[DFT-r2SCAN] Ir2O6Sr (P-31m), [0001] axis strained by +2.25%, remaining dimensions unchanged: net moment = 0.2 μB/atom
[DFT-r2SCAN] Y3RhIr2In2Sn (Amm2): unscreened plasma energy of free electrons = 3.28 eV, least unscreened plasma energy over polarisations = 2.55 eV, lowest plasmon = 14.31 eV, sunlight absorbed by an opaque piece = 44 %, daylight through a 10 nm film = 28 %, width of hyperbolic range = 0.00 eV
[DFT-r2SCAN] AlS5ScSr2 (Cmc21): quadrupole coupling size (Al) = 5.52 MHz, highest NQR line (Al) = 1.51 MHz
[DFT-HSE06] AsBSi2 (I-42d), (001) in-plane biaxial strain of +1.5%, no out-of-plane cell relaxation: theoretical smallest direct gap = 0.650 eV, energy relative to the unstrained cell = 6.209 meV/atom, mean in-plane stress, positive in tension = 3.982 GPa
[DFT-HSE06] 1T-manganese diselenide: theoretical band gap = 0.0 eV
[DFT-r2SCAN] Al5AsN2P2 (I-4m2), external pressure of 1.5 GPa (remark: doubtful: two programs disagree under PBEsol): birefringence (extraordinary less ordinary index) = 0.096
[DFT-r2SCAN] AgAuBa6Pt2 (R3): electrons per atom (filled shells, Au 5d) = 9.9, band centre from the Fermi level (filled shells, Au 5d) = -4.68 eV
[MACE-MPA-0+D3(BJ) (machine-learned potential)] CsO3RbSn2 (R-3m): shear modulus (Hill average) = 15.86 GPa, Young's modulus (Hill average) = 37.81 GPa, elastic constant C11 = 67.59 GPa, elastic constant C12 = 18.94 GPa, elastic constant C13 = 1.63 GPa, elastic constant C33 = 28.08 GPa
[BEEF-vdW] Cu2LaSc (P4/mmm), using the LaScZn2 cell parameters (remark: without LO-TO splitting): top optical phonon = 163 cm-1
[r2SCAN+rVV10] tetragonal Ba3In2O6(001) on pyrite-type platinum diarsenide (100): work of separation = 0.910 J/m², shortest distance across = 1.91 Å
[PBEsol+DMFT] Co2NiRu (Cm), +3% isotropic strain within the (010) plane: largest lasting moment of a d shell in the paramagnet = 0.757 μB, largest instantaneous moment of a d shell = 1.631 μB, mass enhancement of the quasiparticles = 2.040
[DFT-r2SCAN] HfMnZn4 (F-43m): sizes of spin moments (with spin-orbit coupling, Hf) = 0.23 μB, sizes of spin moments (with spin-orbit coupling, Mn) = 3.51 μB
[r2SCAN+rVV10 shifted to the HSE06 gap] AgAuBr2 (C2/m): refractive index at long wavelengths = 2.27, electronic permittivity = 5.17, refractive index at 589 nm = 2.41, birefringence at long wavelengths = 0.224, birefringence at 589 nm = 0.251, Abbe number = 11
[r2SCAN+U+rVV10] NH4CuPO4·H2O (Pmn21): energy above hull = 16 meV/atom, density = 2.79 g/cm³
[DFT-r2SCAN] HfInO6Sr2 (P21/c): elastic constant (C46) = -1.6 GPa
[DFT-HSE06] Cs2Al2CH2Te3 (P2/c): theoretical band gap = 3.0 eV
[DFT-r2SCAN] GaNiY (Pnma): mean energy of a set of vacancies = 1.69 eV
[DFT-r2SCAN] Ca8PdRh2 (Cm): mean Bader basin volume (Ca) = 19.6 Å³, mean Bader basin volume (Rh) = 58.7 Å³, mean Bader basin volume (Pd) = 52.5 Å³
[DFT-r2SCAN] Rh6VZr (P4/mmm): elastic constant (C11) = 386 GPa, elastic constant (C12) = 188 GPa, elastic constant (C13) = 182 GPa, elastic constant (C33) = 382 GPa, elastic constant (C44) = 168 GPa, elastic constant (C66) = 178 GPa
[DFT-r2SCAN] As2Ga4GeSe (I-42m): lowest optical phonon at the zone centre (negative if imaginary) = 75.74 cm⁻¹
[r2SCAN+U] iron carbonate (C2/c), 300 K: lattice thermal conductivity (a) = 7.8 W/(m K), lattice thermal conductivity (b) = 7.2 W/(m K), lattice thermal conductivity (c) = 7.3 W/(m K); vs expt.: FeCO3 (siderite, R-3c): thermal conductivity = 3 W/(m K) (298 K, average of literature measurements, mostly 20-35 C)
[BEEF-vdW] C4NbTa5 (P4/m), external pressure of 6 GPa: density of states within about 0.2 eV of the Fermi level = 0.420 states/eV per atom
[DFT-r2SCAN] BaCa5Sr4 (P4/mmm): cohesive energy = 1.94 eV/atom, density = 2.26 g/cm³
[r2SCAN+U] Mg2O4V (I41/amd): highest phonon frequency = 827 cm-1, highest longitudinal phonon frequency at gamma = 823 cm-1, mean phonon frequency = 401 cm-1, Debye temperature of the mean phonon frequency = 769 K, widest phonon gap = 17 cm-1, zero point energy = 74.6 meV/atom
[DFT-r2SCAN] Sr5V3O12Br (P63/m), at 300 K: frequency below which heat is carried in 100 nm grains (90%) = 187 cm-1
[DFT-r2SCAN] Cu2AlSe2S (Cc): mean phonon frequency (Cu) = 135 cm-1, mean phonon frequency (Al) = 304 cm-1, mean phonon frequency (Se) = 160 cm-1, mean phonon frequency (S) = 268 cm-1
[r2SCAN+rVV10 with HSE06 band edges] BaTe (P63/mmc), Na on Ba's site, in the growth that favours it most (remark: further charges may be stable): formation energy with Fermi level at valence band top (charge +1) = 0.99 eV, formation energy with Fermi level at valence band top (charge 0) = 0.95 eV, formation energy with Fermi level at valence band top (charge -1) = 1.15 eV
[DFT-r2SCAN] Al2N5Y3 (Immm): density = 5.214 g/cm³, mean distance to the nearest neighbour = 2.214 Å, lattice constant a = 3.232 Å, lattice constant b = 4.738 Å, lattice constant c = 16.25 Å, mean distance from Al to its 6 nearest neighbours = 2.259 Å
[DFT-HSE06] O11Se2Ta2 (R-3m): electronic permittivity = 3.57, refractive index = 1.89, birefringence = 0.121, reflectance below the gap = 0.095, electronic polarisability = 23.4 Å³ per formula unit
[DFT-r2SCAN] Ca2Mg2Zn (C2/c): states at the Fermi level per eV per atom of its element (Ca 3d) = 0.76, states at the Fermi level per eV per atom of its element (Zn 3d) = 0.005
[DFT-r2SCAN] AlGa3O6 (R-3): vibrational free energy (50 K) = 77 meV/atom, vibrational free energy (100 K) = 76 meV/atom, vibrational free energy (200 K) = 71 meV/atom, vibrational free energy (298 K) = 59 meV/atom, vibrational free energy (600 K) = -12 meV/atom, vibrational free energy (1000 K) = -160 meV/atom
[DFT-r2SCAN] Sr3WN3 (Cmcm): energy of formation = -0.9 eV/atom